Simulation summary

At the GGA-PBE level, SrTa$_2$O$_6$ (space group Aea2) shows a volume of the unit cell of 499.0 Å³, a number of formula units Z of 4 and a volume per atom of 13.86 Å³.
At the MACE-MPA-0 (machine-learned potential) level, Ba5Au2O8 (space group I4/mmm) shows a volume of the unit cell (30 atoms) of 552.4 Å³.
At the r²SCAN level, AgScSiSe$_4$ (space group I$\bar{4}$) shows a volume of the unit cell (Z = 2) of 365.8 Å³.
According to r2SCAN+U, Cs$_4$UGe$_8$O$_{20}$ (space group P2$_1$/c) has a volume of the unit cell of 1143 Å³ and a number of atoms in the cell of 66.
At the AM05 level, cubic perovskite SrHfO$_3$ shows a volume of the unit cell (5 atoms) of 69.40 Å³.
According to r²SCAN, NbVNi12In2 (space group I4/mmm) has a volume of the unit cell (Z = 2) of 384.9 Å³.
At the r2SCAN+SOC level, Al2PSb (space group R3m) shows a volume of the unit cell (hexagonal axes, 24 atoms) of 594.2 Å³.
At the GGA-PBE level, KCl (space group F-43m) shows a volume of the unit cell of 353.5 Å³ and a number of formula units Z of 4.
According to r²SCAN, Ir$_2$HfIn (space group I4/mmm) has a volume of the unit cell of 134.8 Å³, a number of atoms in the cell of 8 and a volume per atom of 16.85 Å³.
According to HSE, HfIr$_2$Ga (space group Fmmm) has a volume of the unit cell of 248.6 Å³ and a number of formula units Z of 4.
According to PET-OMat-S (machine-learned potential), W2P3N (space group Cm) has a volume of the unit cell (Z = 2) of 176.3 Å³.
According to r²SCAN, YSi3 (space group I4/mmm) has a volume of the unit cell (32 atoms) of 565.1 Å³.